{"formula": "Si-doped GaPO4 (ATS topology) with a charge-balancing proton", "xc": "r²SCAN-D4 geometry with tabulated atomic radii", "PLD [angstrom]": 5.9}